DFT results

DFT-r2SCAN gives Co₁₂Sc₂As₇ (No. 174) a μ0M of 0.40 T and a spin polarization P at the Fermi energy of 74 %. r²SCAN+U+rVV10 predicts that Mn2AuBr8 (C2/m) has a μ0M of 0.32 T and a spin polarization P at the Fermi energy of 100 %. DFT-r2SCAN predicts that PdNi₅Co₂ (No. 71) has a μ0M of 1.00 T and a spin polarization P at the Fermi energy of -74 %. DFT-r2SCAN gives Pd₆MnTa (No. 123) a μ0M of 0.45 T and a spin polarization P at the Fermi energy of 18 %.